formula	theory	remark	refractive index at a wavelength of 1550 nm
a-Sb<sub>36</sub>Ge<sub>24</sub>Te<sub>40</sub>	r2SCAN with HSE06's shift	a learned potential made the glass	5.398
a-Ge<sub>43</sub>Te<sub>57</sub>	r2SCAN with HSE06's shift	a learned potential made the glass	4.724